DFT results

At the r2SCAN level, SnAl8O14 (C2/m, No. 12) shows a net moment of 0.00 μB/formula unit. According to r2SCAN, PtTcHf2 (Fm-3m, No. 225) has a magnetic moment per formula unit of 0.00 μB. According to HSEsol, CdCu2GeTe2S2 (C2, No. 5) has a net moment per formula unit of 0.00 μB. According to r2SCAN, Sr2CaMoO6 (P21/c) has a net moment per formula unit of 0.00 μB. At the r2SCAN+rVV10 level, Ge3Mo2O12 (P2/m, No. 10) shows a total spin moment per formula unit of 0.00 μB. According to r2SCAN+D4, PtHg3O2Br2 (C2/c, No. 15) has a total spin moment of 0.00 μB/formula unit. At the HSEsol level, GaPt3Fe (C2/c, No. 15) shows a total magnetic moment per formula unit of 4.18 μB. According to r2SCAN+U, KPbCr2F9 (Pnma) has a magnetic moment of 0.00 μB per formula unit. At the PBE level, Mn5Si3 (P6_3/mcm, No. 193) shows a net magnetic moment of 0.00 μB per formula unit. At the r2SCAN+rVV10 level, TlNa9Cl10 (Cmmm, No. 65) shows a total magnetic moment of 0.00 μB/formula unit. According to r2SCAN+U, V4AlMg4LiO10 (C2/m, No. 12) has a magnetic moment per formula unit of 0.00 μB. At the PBE level, pyrite-type RuO2 shows a total spin moment of 0.00 μB/formula unit.